Task: estimate the r2SCAN result for a (001)-oriented surface of LaPd<sub>2</sub>Si<sub>2</sub> (#139) (half a plane of La termination above Si).
Answer: outer atoms move out from slab middle (La) -0.24 Å

Q: What does r2SCAN+rVV10 give for a (010)-oriented surface of InAl<sub>2</sub>Sb<sub>3</sub> (#9) (InAlSb<sub>2</sub> termination above Al<sub>2</sub>Sb<sub>2</sub>)?
A: The outer atoms move out from slab middle (Sb) is 0.28 Å, the outer atoms move out from slab middle (In) is -0.52 Å and the outer atoms move out from slab middle (Al) is -0.58 Å.

Q: What does r2SCAN give for a (111)-oriented surface of Y<sub>2</sub>B<sub>5</sub> (#14) (2 B termination above 3 Y)?
A: The outer atoms move out from slab middle (B) is -0.14 Å.

Q: What does r2SCAN give for a (0001)-oriented surface of Hf<sub>3</sub>TiN<sub>4</sub> (#166) (half a plane of Ti termination above N)?
A: The outer atoms move out from slab middle (Ti) is -0.30 Å.

Task: estimate the r2SCAN result for the (101) surface of Zr2Pt2GaBi (I-42d) (ending in half a plane of Pt over ZrBi).
Answer: outer atoms move out from slab middle (Pt) -0.33 Å

Q: What does r2SCAN give for a (112)-oriented surface of YWN<sub>2</sub> (#62) (N termination above N and YW)?
A: The outer atoms move out from slab middle (N) is -0.10 Å.

Task: estimate the r2SCAN result for a (10-10)-oriented surface of Ba<sub>2</sub>MgIn<sub>6</sub> (#164) (In termination above Ba).
Answer: outer atoms move out from slab middle (In) -0.09 Å

Q: What does r2SCAN+rVV10 give for a (100)-oriented surface of bismuth disulfide (#4) (Bi termination above S)?
A: The outer atoms move out from slab middle (Bi) is -0.33 Å.